First-principles data

Crystal, Space group, Functional, Result
Y2ZnGa, P4/mmm, r²SCAN, shear modulus 43.2 GPa; E-modulus 107 GPa; transverse contraction ratio 0.24; crystal density 5.73 g/cc; bulk modulus of elasticity 68.7 GPa; universal anisotropy index (5G_V/GR + KV/KR − 6) 0.67
OsSbTe, P21/c, r²SCAN+rVV10, shear modulus 92 GPa; E-modulus 225 GPa
Ni4As3Se5, R3, r²SCAN, shear modulus 54.2 GPa; E-modulus 135 GPa; transverse contraction ratio 0.25; crystal density 6.96 g/cc; bulk modulus of elasticity 89.8 GPa; universal anisotropy index (5G_V/GR + KV/KR − 6) 0.04
Li7Mn4As6, Pmm2, r²SCAN, shear modulus 23 GPa; E-modulus 59 GPa